Simulation summary

Task: estimate the DFT-r2SCAN result for orthorhombic La2NI2Cl (space group #72).
Answer: magnetic moment per formula unit 0.00 μB

Task: estimate the r2SCANh result for tetragonal La2AlO3N (space group #107).
Answer: total magnetic moment 0.00 μB per formula unit

Task: estimate the DFT-r2SCAN result for ScNiSn (space group Pnma).
Answer: net moment 0.00 μB/formula unit

Q: What does r2SCAN+U give for monoclinic CoAl4B2O10 (space group #14)?
A: The net moment is 3.00 μB/formula unit.

Task: estimate the DFT-r2SCAN result for tetragonal NaCoH4 (space group #123).
Answer: net magnetic moment 0.00 μB/formula unit

Q: What does r2SCAN+rVV10 give for orthorhombic SnGeSe2 (space group #26)?
A: The magnetic moment is 0.00 μB/formula unit.

Task: estimate the DFT-r2SCAN result for Heusler Co2TiAl (space group #225).
Answer: net magnetic moment 0.00 μB per formula unit

Task: estimate the DFT-PBEsol result for monoclinic CrFePt2 (space group #12) (remark: another spin order may be lower).
Answer: net magnetic moment 2.57 μB per formula unit

Q: What does DFT-r2SCAN give for trigonal rubidium indium molybdate (space group #147)?
A: The magnetic moment is 0.00 μB per formula unit.

Q: What does DFT-r2SCAN give for W3P2 (space group P-4m2)?
A: The magnetic moment per formula unit is 0.00 μB.

Q: What does DFT-r2SCAN give for cubic Ti3Ir4Al8 (space group #225)?
A: The magnetic moment is 0.00 μB/formula unit.

Q: What does DFT-r2SCAN give for orthorhombic LaAuIn4 (space group #63)?
A: The magnetic moment is 0.00 μB/formula unit.